Simulation summary

Within r2SCAN, BaPa2O6 (R32) is found to have a net moment of 0.00 μB/formula unit.
Within r2SCAN+D3(BJ), MoRe2S5Te (#156) (remark: another spin order may be lower) is found to have a net moment of 1.02 μB/formula unit.
Ag3La3Sb4 (#220) was studied in r2SCAN, where its net moment equals 0.00 μB/formula unit.
Within r2SCAN, YLu3B4 (#166) (remark: the magnetic order is undecided) is found to have a net moment of 0.22 μB/formula unit.
Al3Be2Cu5Y2 (#12) was studied in HSEsol, where its net moment equals 0.00 μB/formula unit.
Within r2SCAN, SrCa3FePtO8 (Amm2) (remark: another spin order may be lower) is found to have a net moment of 4.12 μB/formula unit.
double perovskite RuNiLa2O6 was studied in r2SCAN+rVV10 (remark: other calculations of this phase find no net moment), where its net moment equals 4.0 μB/formula unit.
Within r2SCAN, NiCu3S4 (#121) is found to have a net moment of 1.56 μB/formula unit.
Sn3Cu4Ge (#187) was studied in r2SCAN, where its net moment equals 0.00 μB/formula unit.
AgCeBaTe2Se (#63) was studied in r2SCAN+rVV10, where its net moment equals 0.00 μB/formula unit.
Within r2SCAN+rVV10, CrMn2NaO6 (#176) (remark: the magnetic order is undecided) is found to have a net moment of 0.00 μB/formula unit.
Within r2SCAN, Cu2AsP3 (#2) is found to have a net moment of 0.00 μB/formula unit.